DFT results

Within DFT-r2SCAN, AgCu₂SbSe₄ (space group I-42m, tetragonal) is found to have an elastic constant (C11) of 74.1 GPa, an elastic constant (C12) of 52.0 GPa, an elastic constant (C13) of 51.2 GPa, an elastic constant (C33) of 74.2 GPa, an elastic constant (C44) of 24.8 GPa and an elastic constant (C66) of 29.4 GPa.

BiTeSe (space group C2/m, monoclinic) was studied in r2SCAN+rVV10, where its hole mass (at 8° from c) equals 0.085 m_e, its hole mass (along b) equals 0.43 m_e and its hole mass (at 8° from the normal to the bc plane) equals 0.45 m_e.

Ti₄SnBiN₂ (space group P-6m2, hexagonal) was studied in DFT-r2SCAN, where its interband ε2 (0.5 eV) equals 43, its interband ε2 (0.75 eV) equals 42, its interband ε2 (1 eV) equals 37, its interband ε2 (1.25 eV) equals 32, its interband ε2 (1.5 eV) equals 26 and its interband ε2 (2 eV) equals 18.

Within r2SCAN+rVV10 shifted to the HSE06 gap, C₉H₁₂O₄ (space group P1, triclinic) is found to have a refractive index at long wavelengths of 1.63, an electronic permittivity of 2.65, a refractive index at 589 nm of 1.65, a birefringence at long wavelengths of 0.207, a birefringence at 589 nm of 0.235 and a Abbe number of 39.

Within r2SCAN+rVV10, CaLa₂YAs₄ (space group P2/m, monoclinic) is found to have a states at the Fermi level per eV per atom of its element (Ca 3d) of 0.31, a states at the Fermi level per eV per atom of its element (La 5d) of 0.20, a states at the Fermi level per eV per atom of its element (La 4f) of 0.12, a states at the Fermi level per eV per atom of its element (Y 4d) of 0.18, a states at the Fermi level per eV per atom of its element (As 4s) of 0.003 and a states at the Fermi level per eV per atom of its element (As 4p) of 0.90.

A neutral Ca vacancy (14-fold site) in Ca3Pd2Sn3 (space group P-1) (32-atom cell) was studied in HISS (remark: doubtful: the average over energy may be far from the value at the Fermi level itself, and can even change the other way), where its density of states within about 0.4 eV of the Fermi level equals 0.355 states/eV per atom.

F on S's site in antifluorite Na2S (space group Fm-3m) was studied in r2SCAN with HSE06 band edges, where its emission width at 300 K (hole capture at charge 0) equals 0.49 eV.

Within DFT-r2SCAN, the (111) Mg₂(BO₃)F surface (space group Pnma, orthorhombic) (terminated by half a plane of Mg₂B₂O₆ over F) is found to have a theoretical gap at face of 4.32 eV.

Within DFT-r2SCAN, CaY2Co4Ga2 (space group C2/m) is found to have an elastic constant (C11) of 133 GPa, an elastic constant (C12) of 38.6 GPa, an elastic constant (C13) of 45.0 GPa, an elastic constant (C22) of 177 GPa, an elastic constant (C23) of 70.5 GPa and an elastic constant (C33) of 161 GPa.

Within DFT-r2SCAN, TaPt₉Zn₂ (space group P4/mmm, tetragonal) is found to have an absorption of a small sphere in water (400 to 700 nm) of 9.0 μm²/μm³ and an absorption of a small sphere in water (700 to 1350 nm) of 3.5 μm²/μm³.

Mg₂CuGa₈ (space group P4/mmm, tetragonal) was studied in DFT-r2SCAN, where its states at the Fermi level equals 0.35 per eV per atom.

Within DFT-r2SCAN, TaGa₂Al (space group I4/mmm, tetragonal) is found to have an elastic constant (C11) of 269 GPa, an elastic constant (C12) of 92.3 GPa, an elastic constant (C13) of 67.8 GPa, an elastic constant (C33) of 279 GPa, an elastic constant (C44) of 95.2 GPa and an elastic constant (C66) of 123 GPa.